Computed values

* α-Na₂MoO₄: HSE06 static dielectric constant ε_0 6.5; vs expt.: static permittivity 4.1 (α, ceramic, at 13.394 GHz, sintered at 660 °C)
* Ba₂CeSbO₆ in C2/m, No. 12: r²SCAN+U magnetic moment per atom 0.10 μ_B/atom
* LaOsGe₃ in I4mm, No. 107: r2SCAN average atomic basin volume of lanthanum from Bader analysis 21.6 Å³, average atomic basin volume of osmium from Bader analysis 22.7 Å³, average atomic basin volume of germanium from Bader analysis 18.9 Å³
* EuCr₂F₁₂ in P1̄, No. 2: r²SCAN+U+rVV10 cell volume per atom 11.9 Å³/atom
* Li₃Mg₂USe₆ in C2/m, No. 12: r2SCAN effective mass of electrons 6.00 m_0
* I41/amd Sn(110) on P3121 Te(10-10): r²SCAN+rVV10 d_min (film–substrate) 2.93 Å, interface dipole (ID) -0.05 eV
* Sc₂CrRu₅B₂ in P4/mbm, No. 127: r2SCAN Im ε_inter at ħω = 3 eV 19, Im ε_inter at ħω = 5 eV 11
* Ca₂Cu₃O₅ in Cmmm, No. 65: r²SCAN+U (remark: without scattering by spins) a-axis lattice thermal conductivity κ_lat at 300 K (r2SCAN+U, phonon BTE) 7.84 W/(m K), lattice thermal conductivity along the b axis at 300 K (BTE, r2SCAN+U) 5.89 W/(m K), κ_ph ∥ c (300 K, BTE, r2SCAN with Hubbard U) 5.27 W/(m K), phonon thermal conductivity κ_ph in the direction where it is highest, from the Boltzmann equation with r2SCAN+U at 300 K 7.84 W/(m K), directionally averaged isotopically pure lattice thermal conductivity κ_lat at 300 K from the Boltzmann transport equation with r²SCAN+U 6.38 W/(m K)
* Dy₂MgSi₂ in P4/mbm, No. 127: HSE06 (remark: 4f levels left out) calculated VBM–CBM gap 0.00 eV
* Sc6Ge2Se3S in C2/m: r2SCAN unscreened free-electron (Drude) plasma energy 3.77 eV, minimum Drude plasma frequency over polarization directions 3.35 eV, lowest plasmon excitation energy 17.85 eV, solar absorptance α_s (opaque) 58 %, visible light transmittance of a 10 nm film 38 %, width of the hyperbolic region 0.00 eV
* YMn₉Si₂ in I4₁/amd, No. 141: r2SCAN nearest-neighbour Mn–Si distance 2.51 Å, nearest-neighbour Y–Mn distance 3.20 Å
* ordered inverse spinel Zn₂SnO₄ in P4₁22, No. 91: r2SCAN (remark: signs depend on the cell's orientation) lattice contribution to the linear electro-optic coefficient r41 0.05 pm/V
* CdGaSbSe in R3m, No. 160, 300 K: r²SCAN+rVV10 lattice thermal conductivity along the a axis 9.1 W/(m K), b-direction phonon thermal conductivity k_ph 9.1 W/(m K), lattice thermal conductivity along the c axis 7.9 W/(m K)
* C₂H₆KNO₄S₂ in P2₁/c, No. 14: r²SCAN+rVV10 per-atom electron population of the occupied N(2p) states 4.1, centroid of the occupied N 2p PDOS (E_VBM = 0) -2.48 eV, per-atom electron population of the occupied H(1s) states 0.6, centroid of the occupied H 1s PDOS (E_VBM = 0) -4.96 eV, per-atom electron population of the occupied S(3p) states 1.5, centroid of the occupied S 3p PDOS (E_VBM = 0) -6.30 eV
* MoCo₃SiGe₃ in P1, No. 1, at 2.5 GPa: BEEF-vdW density of states within about 0.2 eV of the Fermi energy 0.855 states/eV per atom
* cubic ScAs(100) on a tetragonal AgInSe₂(103) substrate: r²SCAN+rVV10 d_min (film–substrate) 2.44 Å, interface dipole (ID) -1.38 eV
* 1L-WS₂ with an a-La₀.₇Zr₀.₃O₁.₆₅ overlayer: r2SCAN (remark: a learned potential made the glass; this method failed its lab check) dielectric layer mass density 5.916 g/cm3, optical dielectric constant of the insulator 4.278
* MgB₂Se₂S₂ in Cm, No. 8: PET-OMat-S+D3(BJ) (machine-learned potential) transverse sound velocity v_t of the polycrystalline aggregate 2.817 km s⁻¹, Debye temperature from elastic wave velocities 353.6 K
* Sr2Pd4AgSn3 in P-4m2: r2SCAN average atomic basin volume of strontium from Bader analysis 19.6 Å³, average atomic basin volume of palladium from Bader analysis 23.9 Å³, average atomic basin volume of silver from Bader analysis 21.6 Å³, average atomic basin volume of tin from Bader analysis 24.1 Å³
* BaGaB4O8(OH)·H2O in P-1: r2SCAN elastic stiffness constant C11 118 GPa, elastic stiffness constant C12 40.1 GPa, elastic stiffness constant C13 23.4 GPa, elastic stiffness constant C22 138 GPa, elastic stiffness constant C23 45.1 GPa, elastic stiffness constant C33 101 GPa
* Li2Cd2O3 in C2/m: r2SCAN principal EFG component V_zz at the Li site -0.134 ×10²¹ V/m², asymmetry parameter η of the Li EFG tensor 0.12, abs(C_Q) for Li 0.130 MHz, highest-frequency Li NQR line 0.065 MHz, principal EFG component V_zz at the Cd site 15.9 ×10²¹ V/m², asymmetry parameter η of the Cd EFG tensor 0.01
* double perovskite Ba₂MnWO₆, temperature: 300: HSE06 (remark: without scattering by spins) κ_L along the highest-κ_L direction (BTE, HSE06, 300 K) 3.79 W/(m K), isotropic average of κ_l at 300 K in the absence of isotopic disorder (HSE06 Boltzmann transport calculation) 3.80 W/(m K), phonon thermal conductivity along a at 300 K from the BTE with HSE06 force constants 3.79 W/(m K), lattice thermal conductivity along the b axis at 300 K from the Boltzmann transport equation with HSE06 3.79 W/(m K), BTE-predicted c-direction phonon thermal conductivity κ_ph at 300 K in HSE06 3.79 W/(m K)
* Rb₂TlPaTe₄ in P2/m, No. 10: r²SCAN+rVV10 ΔE(VB1–VB2) 0.43 eV
* La₆Co₃Ga in P2₁/m, No. 11: r2SCAN intraband plasma frequency 1.67 eV, RMS Fermi velocity 1.95 ×10⁵ m/s, product of electrical resistivity ρ and carrier mean free path λ 38.7 ×10⁻¹⁶ Ω m², lowest plasma frequency ω_p 1.31 eV, maximum plasma energy ħω_p 2.01 eV, resistivity–mean free path product along the best axis 31.6 ×10⁻¹⁶ Ω m²